Computed values

Within r2SCAN+D3, orthorhombic-I ZrO2 in Pbca (remark: with a line 68% as strong at 404 cm⁻¹) is found to have a frequency of the most intense Raman mode above 50 cm⁻¹ of 340 1/cm. Within r2SCAN, monoclinic CuCmS2 in P2_1/c is found to have an electron band mass of 0.73 mₑ. Within r2SCAN, orthorhombic Nb13V3 in Amm2 is found to have a DOS at the Fermi level of 1.02 per eV per atom. Sr2CePaO6 in P21/c was studied in r2SCAN, where its NN Pa–O separation equals 2.17 Å, its NN Ce–O separation equals 2.37 Å and its NN Sr–O separation equals 2.50 Å. Within r2SCAN+U, monoclinic Ba2Co(OH)6 in P2_1/c is found to have a mean atomic spin moment of cobalt including its induced spin density of 3 Bohr magnetons. monoclinic Fe2Pt8Au in C2/m was studied in r2SCAN, where its 3d orbital population per Fe atom (occupied states) equals 6.4, its E_F-referenced center of mass of the occupied Fe 3d partial DOS equals -4.00 eV, its 5d orbital population per Pt atom (occupied states) equals 9.0, its E_F-referenced center of mass of the occupied Pt 5d partial DOS equals -3.39 eV, its 5d orbital population per Au atom (occupied states) equals 9.6 and its E_F-referenced center of mass of the occupied Au 5d partial DOS equals -4.52 eV. monoclinic CaIrGaAl in C2/m was studied in r2SCAN, where its 5d orbital population per Ir atom (occupied states) equals 8.3, its E_F-referenced center of mass of the occupied Ir 5d partial DOS equals -2.78 eV, its 4s orbital population per Ga atom (occupied states) equals 1.3, its E_F-referenced center of mass of the occupied Ga 4s partial DOS equals -6.50 eV, its 4p orbital population per Ga atom (occupied states) equals 2.4 and its E_F-referenced center of mass of the occupied Ga 4p partial DOS equals -3.00 eV. Within r2SCAN+rVV10, rhombohedral ordered Hg0.5Cd0.5Cl in R-3m is found to have a formation energy of -0.99 eV per atom.